compound; space group; theory; E_above_hull [meV atom⁻¹]; cohesive energy (E_coh) [eV/atom]; density [g/cm³]; SOC-corrected formation energy [eV/atom]
NpMnLiS4; No. 15; r2SCAN; 34; 4.44; 4.63; -1.434
Ga2SnTe4; Cccm; r2SCAN+rVV10; 43; 3.11; 5.89; -0.305